First-principles data

1. Al-Sn compound Al6Sn5 (R-3c, rhombohedral): MACE-MPA-0 (machine-learned potential) energy of formation 0.2 eV per atom
2. La2BN3 (Pmmn, orthorhombic): r²SCAN net moment 0.0 μB per atom
3. BaO(100) (Fm-3m) contacted by Sn(100) (I41/amd): r2SCAN+rVV10 with HSE06 band edges (remark: this method failed a lab check: a barrier's change between two metals on one substrate) electron barrier 1.51 eV, hole barrier 1.71 eV
4. lanthanum palladium nitride La4Pd2N (C2/m, monoclinic): r²SCAN elastic constant (C44) 27.9 GPa, elastic constant (C55) 22.3 GPa, elastic constant (C66) 18.2 GPa, elastic constant (C15) -3.7 GPa, elastic constant (C25) -2.2 GPa, elastic constant (C35) 4.4 GPa
5. Sc-Ni-Pd compound Sc3Ni2Pd (P4/mmm, tetragonal): r²SCAN energy of formation -0.6 eV per atom
6. CoPt2S4 (Imma): r²SCAN reflectance (450 nm) 45 %, reflectance (550 nm) 52 %, reflectance (633 nm) 53 %, reflectance (650 nm) 53 %
7. 4Hc-tantalum diselenide: HSE calculated band gap 0.0 eV [experimental value: TaSe2 (phase not stated): band gap = 0 eV (a metal, no gap)]
8. C4H4CdCl2N6 (C2/c, monoclinic): r2SCAN+rVV10 elastic constant (C11) 27.2 GPa, elastic constant (C12) 14.1 GPa, elastic constant (C13) 19.1 GPa, elastic constant (C22) 19.0 GPa, elastic constant (C23) 15.1 GPa, elastic constant (C33) 41.7 GPa
9. NiAs-type NiBi (P63/mmc): r²SCAN shear modulus 41.5 GPa, Young's modulus 110 GPa, Poisson ratio 0.32, density 11.6 g/cm³, hydrostatic bulk modulus 102 GPa, universal anisotropy index 0.21
10. chalcopyrite ZnSnP2 (I-42d), -3% uniaxial strain along [110]: PET-OMat-S (machine-learned potential) volume 23 Å³ per atom
11. ordered Ga0.5Al0.5Sb (I-42d, tetragonal), oxygen substituting for antimony: HSE (remark: further charges may be stable) transition level above valence band (+1/-1) 0.73 eV, transition level below conduction band (+1/-1) 0.69 eV, transition level above valence band (-1/-2) 1.21 eV, transition level below conduction band (-1/-2) 0.20 eV
12. LiAlTe2 (I-42d), Al on Te's site: r2SCAN+rVV10 with HSE06 band edges (remark: further charges may be stable) transition level above valence band (-1/-2) 2.89 eV, transition level below conduction band (-1/-2) 0.19 eV
13. vanadium molybdenum oxide V4Mo2O13 (P1, triclinic): r2SCAN+U volume 12 Å³ per atom
14. Gd-Mg-Cu compound GdMgCu (P-62m, hexagonal): r²SCAN volume 22 Å³ per atom
15. Cu2CdGeTe3S (Cm): HSE calculated band gap 0.8 eV
16. sodium indium telluride NaInTe2 (I4/mcm, tetragonal): r2SCAN+rVV10 energy of formation -0.7 eV per atom